crystal & symmetry & functional & result \\
\hline
Hf2Cr3B6 & Cmmm, no. 65 & DFT-PBE & cell volume 221.3 Å³; number of atoms in the cell 22 \\
VTaGe4 & C2/m, no. 12 & PET-OMAD-S (machine-learned potential) & cell volume (Z = 2) 181.7 Å³ \\
GaAl2Bi3 & Imm2, no. 44 & SevenNet-l3i5+D3(BJ) (machine-learned potential) & cell volume (12 atoms) 389.0 Å³ \\
RbKGa2H2 & Cm, no. 8 & SOGGA & cell volume 266.4 Å³; number of formula units Z 2 \\
Ti5N4 & R-3m, no. 166 & DFT (r2SCAN) & cell volume (hexagonal axes) 282.4 Å³; number of atoms in the cell 27; volume per atom 10.46 Å³ \\
B1 lead telluride & - & PET-MAD-S 1.6 (machine-learned potential) & cell volume (Z = 4) 281.0 Å³; volume per atom 35.12 Å³ \\
Bi2S3 & Pccn & DFT-PBEsol & cell volume 544.1 Å³; number of atoms in the cell 20; volume per atom 27.21 Å³ \\
ScAlN2 & Cmmm & optPBE-vdW & cell volume 210.0 Å³; number of atoms in the cell 16 \\
Ge & Ia-3 & DFT-PBE & cell volume (16 atoms) 356.4 Å³; volume per atom 22.27 Å³ \\
Mn2PI & R-3m & MACE-MPA-0 (machine-learned potential) & cell volume (hexagonal axes, 12 atoms) 242.5 Å³ \\
MgCuO2 & Cm & DFT-PBE & cell volume 192.9 Å³; number of formula units Z 4 \\
Al5P3Se3 & Pmm2, no. 25 & DFT (r2SCAN) & cell volume 247.9 Å³; number of atoms in the cell 11 \\
Ti4TaCrGe4 & P3m1, no. 156 & PET-OMat-S (machine-learned potential) & cell volume 183.8 Å³; number of formula units Z 1 \\
C12H8N2O4 & P-1, no. 2 & HSE06+D3(BJ) & cell volume 246.5 Å³; number of atoms in the cell 26 \\
W2IrRh & P4/mmm, no. 123 & PET-OMAD-S (machine-learned potential) & cell volume 58.43 Å³; number of formula units Z 1 \\
La2SnPbO2 & P4mm, no. 99 & hybrid DFT (HSE06) & cell volume 142.5 Å³; number of formula units Z 1 \\